| crystal | space group | functional | magnetic moment per atom [μB per atom] |
|---|---|---|---|
| Eu<sub>2</sub>Mg | I4/mcm | DFT-PBE | 5.05 |
| Th<sub>2</sub>AgSi<sub>3</sub> | P-6m2 | DFT-PBEsol | 0.00 |
| Be<sub>3</sub>Sc<sub>2</sub>F<sub>12</sub> | R-3c | PBE0 | 0.00 |
| WRe4N | P3m1 | DFT-r2SCAN | 0.00 |
| YNiSb | F-43m | r2SCAN+rVV10 | 0.00 |
| Mn<sub>2</sub>Co<sub>2</sub>Ge | R-3m | DFT-r2SCAN | 0.00 |
| La<sub>2</sub>RhSi<sub>3</sub> | Fmmm | DFT-r2SCAN | 0.00 |
| Li<sub>2</sub>ThMoN<sub>4</sub> | I-42m | DFT-r2SCAN | 0.00 |
| TlAgO<sub>2</sub> | R-3m | r2SCAN+rVV10 | 0.00 |
| MgF2·3H2O | C2/m | r2SCAN+D3 | 0.00 |
| tetragonal LaVO<sub>4</sub> | - | DFT-r2SCAN | 0.00 |
| NaAg<sub>3</sub>Bi<sub>2</sub>O<sub>6</sub> | P-6c2 | DFT-r2SCAN | 0.00 |